Calculated properties

We ran r2SCAN+rVV10 on AgCdGaTe3 (Cm) and found that its cell volume is 380.0 Å³, its number of formula units Z is 2 and its volume per atom is 31.67 Å³.